First-principles data

At the DFT (r2SCAN) level, SnO₂ (Pbcn, orthorhombic) shows a total spin moment of 0.00 μB/formula unit.

At the DFT-PBEsol level, MnPtNi₂ (I4̄m2, tetragonal) (remark: other calculations of this phase find no net moment) shows a total spin moment of 3.09 μB/formula unit.

According to r²SCAN+rVV10, RbY21Ni14Si14Cl14 (P-6) has a total spin moment of 0.00 μB/formula unit.

According to DFT-PBEsol, YCrB₄ (Pbam, orthorhombic) has a total spin moment of 0.00 μB/formula unit.

At the r²SCAN+U+rVV10 level, Cs2LiMoCl6 (Imm2) shows a total spin moment of 0.00 μB/formula unit.

At the r²SCAN+D4 level, N₂S₃O (P1, triclinic) shows a total spin moment of 0.00 μB/formula unit.

At the DFT (r2SCAN) level, Ba₂N (R3̄m, rhombohedral) shows a total spin moment of 0.00 μB/formula unit.

At the r²SCAN+U level, CaFe₃Si₂O₈(OH) (Pnma, orthorhombic) shows a total spin moment of 0.00 μB/formula unit.

According to BEEF-vdW, MoCrPt₆ (P4/mmm, tetragonal) has a total spin moment of 4.37 μB/formula unit.

According to DFT (LDA), CoNi₃ (R3̄m, rhombohedral) has a total spin moment of 3.29 μB/formula unit.

According to DFT (r2SCAN), Dy₂Se₃ (Pnma, orthorhombic) (remark: 4f moments left out) has a total spin moment of 0.00 μB/formula unit.

According to DFT (r2SCAN), CaSc₂Ni (Pnma, orthorhombic) has a total spin moment of 0.15 μB/formula unit.

At the r²SCAN+rVV10 level, In5AsP4 (P4/mmm) shows a total spin moment of 0.00 μB/formula unit.

At the DFT-PBEsol level, Nb₃FeRh₂ (P4/mmm, tetragonal) (remark: another spin order may be lower) shows a total spin moment of 0.50 μB/formula unit.

At the revTPSS level, Ni₃Fe₃Sn₂ (P6̄m2, hexagonal) (remark: another spin order may be lower) shows a total spin moment of 7.47 μB/formula unit.

At the DFT-PBE level, rock-salt TmSb (remark: other calculations of this phase find no net moment) shows a total spin moment of 1.52 μB/formula unit.